First-principles data

copper(I) oxide (Cu2O) (I4_1/amd) by r2SCAN → effective mass of electrons 0.74 m0; vs measured: Cu2O (cuprite, Pn-3m): electron mass = 0.99 m_e (polaron mass, uncorrected)